{"formula": "Ag2Se", "sg": "P212121", "xc": "PBEsol", "unit cell volume [Å³]": 228.6, "number of atoms in the cell": 12}
{"formula": "Ge1 S2", "sg": "P4₂/nmc, #137", "xc": "r2SCAN+rVV10", "unit cell volume (6 atoms) [Å³]": 133.0, "volume per atom [Å³]": 22.17}
{"formula": "Cu1 Ti1", "sg": "Pnma, #62", "xc": "PBEsol", "unit cell volume [Å³]": 111.5, "number of atoms in the cell": 8}
{"formula": "Pd6Ge2Si", "sg": "P-6", "xc": "PBEsol", "unit cell volume [Å³]": 130.7, "number of atoms in the cell": 9}
{"formula": "O8 V2 Zn3", "sg": "Cmce, #64", "xc": "r²SCAN", "unit cell volume [Å³]": 575.6, "number of formula units Z": 4, "volume per atom [Å³]": 11.07}
{"formula": "Re3 Se4 Te2", "sg": "P3̄m1, #164", "xc": "vdW-DF2", "unit cell volume (9 atoms) [Å³]": 234.5}
{"formula": "K2 Sb3 Te6", "sg": "C2/m, #12", "xc": "r2SCAN+rVV10", "unit cell volume [Å³]": 807.4, "number of formula units Z": 2, "volume per atom [Å³]": 36.70}
{"formula": "Ba2 O5 V2", "sg": "P4/mmm, #123", "xc": "r2SCAN-L", "unit cell volume [Å³]": 123.2, "number of formula units Z": 1}
{"formula": "ordered ZnS₀.₅Se₀.₅", "sg": "Pmc2₁, #26", "xc": "PW91", "unit cell volume [Å³]": 177.6, "number of atoms in the cell": 8}
{"formula": "ordered La₃PSe₁.₅S₀.₅", "sg": "C2, #5", "xc": "r2SCAN+D4", "unit cell volume (24 atoms) [Å³]": 660.7}
{"formula": "Ti8CO", "sg": "Fm-3m", "xc": "MACE-MPA-0 (machine-learned potential)", "unit cell volume (Z = 4) [Å³]": 578.0}
{"formula": "ordered Ta₀.₅Nb₀.₅C", "sg": "R3m, #160", "xc": "r²SCAN", "unit cell volume (hexagonal axes) [Å³]": 136.7, "number of atoms in the cell": 12}
{"formula": "Ga1 La1 Pd1 Sn1", "sg": "R3m, #160", "xc": "r²SCAN", "unit cell volume (hexagonal axes) [Å³]": 281.9, "number of formula units Z": 3, "volume per atom [Å³]": 23.49}
{"formula": "Ge1 La3 Tl4", "sg": "I4/mcm, #140", "xc": "r²SCAN", "unit cell volume [Å³]": 934.7, "number of formula units Z": 4}
{"formula": "ordered In₀.₂Ga₀.₈P", "sg": "I4̄, #82", "xc": "GFN1-xTB (tight binding)", "unit cell volume [Å³]": 459.0, "number of atoms in the cell": 20}
{"formula": "Nb2 Ta2 V1", "sg": "C2/m, #12", "xc": "r²SCAN", "unit cell volume [Å³]": 171.5, "number of atoms in the cell": 10}